Simulation summary

Compound	Symmetry	Case	Theory	Calculated band gap [eV]
Bi2Si2O7	C2/m	at 12 GPa	r2SCAN+D3(BJ)-ATM	3.4